Calculated properties

Compound; Space group; Method; Result
Y5Cu2Al; I4/mcm; r²SCAN; volume 25 Å³ per atom
C15H22O; P21; r²SCAN+rVV10; "energy above hull 111 meV/atom; cohesive energy 4.61 eV/atom; density 1.20 g/cm³"